Simulation summary

r2SCAN+rVV10 gives C6H7N5O4S (space group P-1, #2) a bulk/shear modulus ratio of 2.97, a v_l of 4.23 km/s, a v_t of 2.04 km/s, an average speed of sound of 2.29 km/s, a Debye temperature of 319 K and a minimum lattice contribution to the thermal conductivity of 1.0 W/m-K.